Simulation summary

r²SCAN+rVV10 run on Na2Pb3ThSe6 in C2/m finished: average volume per atom = 27.9 Å3/atom
r²SCAN run on monoclinic Pd₈SbAs₂ in C2/m finished: absorption cross section per unit volume of a small sphere in water from 400 to 700 nm = 19 μm²/μm³, absorption cross section per unit volume of a small sphere in water from 700 to 1350 nm = 5.0 μm²/μm³
WC run on orthorhombic LaCuO₃(010) surface in Pbcm, film thickness 12.6 Å (remark: doubtful: it includes the strain energy of another functional's geometry) finished: E_surf = 1.15 J/m2
r²SCAN run on LaMgAuGe2 in I-4m2 finished: resistivity × MFP, worst axis = 27.0 ×10⁻¹⁶ Ω m²
r²SCAN run on triclinic RhTi₅S₁₀ in P-1 finished: net magnetization = 0.00 μB per atom
r²SCAN with HSE06 band edges run on tetragonal Be₂GeSiAs₄ in I-4, P_Si defect finished: (0/+1) donor level above the valence band = 1.22 eV, (0/+1) donor level below the conduction band = 0.03 eV
r²SCAN+rVV10 with HSE06 band edges run on tetragonal AlInAs₂(100) [zincblende (110)]/tetragonal InGaAs₂(100) [zincblende (110)] heterointerface (remark: not checked against measurements) finished: VBM of AlInAs₂ relative to InGaAs₂ = -0.30 eV, CBM of AlInAs₂ relative to InGaAs₂ = 0.54 eV
r²SCAN run on Sr3Ni4Ir2As6 in Immm finished: Vzz at the Ni nucleus = 3.73 ×10²¹ V/m², EFG asymmetry (Ni) = 0.32, unsigned quadrupole coupling constant (QCC) of Ni = 14.6 MHz, frequency of the uppermost Ni NQR line = 7.42 MHz
r²SCAN run on EuB4O7 in Pmn21 finished: on-site magnetic moment m_Eu = 6.80 Bohr magnetons
r²SCAN run on TiFeCoGa in F-43m finished: Ti 3d PDOS per atom integrated over occupied states = 2.9, DOS-weighted average of E − E_VBM over occupied Ti 3d states = -2.63 eV, Fe 3d PDOS per atom integrated over occupied states = 7.0, DOS-weighted average of E − E_VBM over occupied Fe 3d states = -1.80 eV, Co 3d PDOS per atom integrated over occupied states = 7.9, DOS-weighted average of E − E_VBM over occupied Co 3d states = -2.28 eV
GGA-PBEsol run on rhombohedral CoAgCu₂(11-20) surface in R3m, film thickness 7.8 Å finished: E_surf = 1.53 J/m2
r²SCAN run on cubic YCo in Pm-3m finished: average volume per atom = 19.5 Å3/atom
r²SCAN+U run on monoclinic BaCu₈Mg₂V₆O₂₆ in Pm finished: energy above hull (E_hull) = 14 meV/atom, ρ = 4.44 g/cc
HSE run on amorphous TiO2, N on O's site (remark: this method missed its lab check; a learned potential made the glass) finished: spread (1σ) across sites of the vertical defect level above Ev for charge 0 to +1 = 0.26 eV, spread (1σ) across sites of the vertical defect level above Ev for charge 0 to -1 = 0.19 eV, spread (1σ) across sites of the vertical defect level above Ev for charge -1 to 0 = 0.12 eV
r²SCAN run on ζ′-Au₅Sn finished: average on-site harmonic force constant for gold = 64 N/m, average on-site harmonic force constant for tin = 68 N/m
r²SCAN+rVV10 shifted to the HSE06 gap run on orthorhombic BaErAgTe₃ in Cmcm finished: refractive index n along [100] at λ = 589 nm = 3.18, refractive index n along [010] at λ = 589 nm = 3.17, n (E ∥ c, λ = 589 nm) = 3.20